compound & symmetry & case & theory & remark & lattice thermal conductivity along the c axis at 300 K [W/(m K)] \\
\hline
tetragonal GeSi2 & #141 & [100] axis strained uniaxially by +2% & DFT-PBEsol & doubtful: two programs disagree under PBEsol & 39.09 \\
chalcopyrite CuAlSe2 & I-42d & - & DFT-PBEsol & doubtful & 6.506 \\